1. tetragonal ordered InAs₀.₅P₀.₅ (I-42d, tetragonal): r²SCAN isotropic average of the static dielectric tensor 13.9, mean polar phonon frequency 36 meV, mean phonon frequency 22 meV